DFT results

Formula & Symmetry & System & Theory & Result \\
\hline
Gd2Sc2Tl2O & I4/mmm, No. 139 & - & r2SCAN & mean Gd Bader volume 20.5 Å3; mean Sc Bader volume 11.8 Å3; mean Tl Bader volume 40.5 Å3; mean O Bader volume 13.2 Å3 \\
(001)-oriented SrCuSn2 surface & Cmcm, No. 63 & 4.5 Å film & HSE06 & work function Φ 3.8 eV \\